Task: estimate the HSE12s result for AgCu2Sn2 (#187).
Answer: frequency of the lowest Γ-point optical mode (negative values denote imaginary frequencies) -47.17 1/cm

Task: estimate the DFT-r2SCAN result for HgS3TeZn3 (#160) (+1.6% strain along [1-100], no Poisson relaxation) (remark: without LO-TO splitting).
Answer: ω_max(Γ) 322 1/cm